Calculated properties

## AsSb (Fm3̄m, #225)
rev-vdW-DF2 results
conventional cell volume (8 atoms): 198.5 Å³

## inverse spinel TiFe₂O₄ (Imma, #74)
LAK results
cell volume V: 313.3 Å³
number of formula units Z: 4